Simulation summary

HfSi2N4 (space group R3m) was studied in DFT (PBEsol), where its unit cell volume (hexagonal axes) equals 427.1 Å³ and its number of atoms in the cell equals 42. KNaPrTaO5 (space group No. 129) was studied in r2SCAN+rVV10, where its conventional cell volume (18 atoms) equals 271.3 Å³ and its volume per atom equals 15.07 Å³.